Within r2SCAN+rVV10 shifted to the HSE06 gap, Ba$_2$CaGaTe$_5$ in No. 36 is found to have a refractive index n along [100] at λ = 589 nm of 2.66, a refractive index n$_b$ at 589 nm of 1.93 and a refractive index n$_c$ at 589 nm of 2.48. Within r2SCAN+rVV10 shifted to the HSE06 gap, BaSrZnS$_3$ in No. 62 is found to have a refractive index n along [100] at λ = 589 nm of 2.32, a refractive index n$_b$ at 589 nm of 2.33 and a refractive index n$_c$ at 589 nm of 2.31.